Computed values

compound & space group & case & functional & remark & result \\
\hline
Mg3 O6 W1 & R-3 & W self-interstitial & HSE06 & further charges may be stable & (+4/+6) defect level above the top of the valence band 2.25 eV; (+4/+6) defect level below the bottom of the conduction band 2.56 eV; (+2/+4) defect level above the top of the valence band 2.90 eV; (+2/+4) defect level below the bottom of the conduction band 1.90 eV; (+1/+2) defect level above the top of the valence band 3.53 eV; (+1/+2) defect level below the bottom of the conduction band 1.28 eV \\
Al4 O8 Ti1 & C2/m & substitutional N on the O site, 4i site at (0.44, 0, 0.08) & HSE06 & - & (-1/0) defect level above the top of the valence band 1.94 eV; (-1/0) defect level below the bottom of the conduction band 2.23 eV \\
Mg3 N4 W1 & Pmn2$_{1}$ & substitutional Li on the Mg site, position 2a, x/a = 0, y/b = 0.16, z/c = 0 & r2SCAN with HSE06 band edges & further charges may be stable & (-1/0) defect level above the top of the valence band 0.90 eV; (-1/0) defect level below the bottom of the conduction band 3.93 eV \\
stibnite-type Bi$_{2}$S$_{3}$ & - & substitutional Zr on the Bi site, on the 4c site with fractional coordinates (0.01, 0.25, 0.17) & r2SCAN+rVV10 with HSE06 band edges & further charges may be stable & (+1/+2) defect level above the top of the valence band 0.32 eV; (+1/+2) defect level below the bottom of the conduction band 1.66 eV; (-1/+1) defect level above the top of the valence band 1.92 eV; (-1/+1) defect level below the bottom of the conduction band 0.07 eV \\
Be1 Hg1 S2 & I-42d & missing Hg atom & HSE06 & - & (0/+2) defect level above the top of the valence band 0.73 eV; (0/+2) defect level below the bottom of the conduction band 1.77 eV; (-2/0) defect level above the top of the valence band 0.85 eV; (-2/0) defect level below the bottom of the conduction band 1.65 eV \\
Ag1 F1 O3 S1 & P2$_{1}$ & F-on-O antisite defect, position 2a, x/a = 0.06, y/b = 0.27, z/c = 0.75 & HSE06 & - & (-1/+1) defect level above the top of the valence band 2.03 eV; (-1/+1) defect level below the bottom of the conduction band 2.37 eV \\
4H-SiC & P6$_{3}$mc & defect pair of substitutional S on the C site and substitutional vanadium on the Si site & HSE06 & - & (+2/+3) defect level above the top of the valence band 0.21 eV; (+2/+3) defect level below the bottom of the conduction band 2.93 eV; (+1/+2) defect level above the top of the valence band 0.95 eV; (+1/+2) defect level below the bottom of the conduction band 2.19 eV; (0/+1) defect level above the top of the valence band 2.80 eV; (0/+1) defect level below the bottom of the conduction band 0.34 eV \\
α-V$_{2}$O$_{5}$ & Pmmn & substitutional Ti on the vanadium site & HSE06 & - & (+1/+2) defect level above the top of the valence band 1.35 eV; (+1/+2) defect level below the bottom of the conduction band 1.92 eV; (-1/+1) defect level above the top of the valence band 1.66 eV; (-1/+1) defect level below the bottom of the conduction band 1.60 eV \\